First-principles data

Compound; Space group; System; Theory; Frequency of the lowest Γ-point optical mode (negative values denote imaginary frequencies) [cm-1]
Al2NP; R3m; under uniaxial strain of -0.8% in the [1-100] direction; DFT-r2SCAN; 160.8